Al2SnSb2 [Pnma, orthorhombic] by HSE06+D3 => unit cell volume 585.0 Å³, number of atoms in the cell 20, volume per atom 29.25 Å³
AgNb2Se4 [P3m1, trigonal] by r²SCAN+rVV10 => unit cell volume 149.2 Å³, number of formula units Z 1, volume per atom 21.31 Å³
NbReO6 [P21/m, monoclinic] by r²SCAN => unit cell volume 233.0 Å³, number of atoms in the cell 16, volume per atom 14.56 Å³
HgGeTe [P3m1, trigonal] by r²SCAN+rVV10 => volume of the unit cell 81.06 Å³, number of atoms in the cell 3
Ge4WPbO8 [P2/m, monoclinic] by PET-MAD-S 1.6 (machine-learned potential) => unit-cell volume (14 atoms) 224.1 Å³, volume per atom 16.01 Å³
RbNa2PO4 [Pna21] by r²SCAN => unit-cell volume 459.8 Å³, number of atoms in the cell 32, volume per atom 14.37 Å³
pyrochroite Mn(OH)2 [P-3m1] by r²SCAN+U+rVV10 => volume of the conventional unit cell (Z = 1) 43.75 Å³, volume per atom 8.750 Å³
X2-Sc2SiO5 by PBE0 => volume of the unit cell (Z = 8) 751.4 Å³
PtMo2Si2 [C2/m, monoclinic] by PET-OMat-S (machine-learned potential) => volume of the unit cell (20 atoms) 296.4 Å³
AgAuZnSiTe4 [I-4, tetragonal] by AM05 => unit cell volume 479.6 Å³, number of atoms in the cell 16
Sc3Ir2Hg3 [P-62m, hexagonal] by r²SCAN+SOC => unit-cell volume 153.7 Å³, number of atoms in the cell 8, volume per atom 19.22 Å³
In4Al4NAs7 [R3m, rhombohedral] by HSE => unit cell volume (hexagonal axes) 1144 Å³, number of formula units Z 3
Na2CuSbS4 [I-42m] by GGA-PBEsol => unit cell volume 383.3 Å³, number of atoms in the cell 16
DyFeCo4 [P-6m2, hexagonal] by GGA-PBEsol => cell volume V (Z = 1) 78.85 Å³
GaCl3 [C2/m] by r²SCAN+D4 => unit-cell volume 465.4 Å³, number of formula units Z 4, volume per atom 29.09 Å³
Mn6PtSi [P-6m2, hexagonal] by r²SCAN => cell volume 114.6 Å³, number of atoms in the cell 8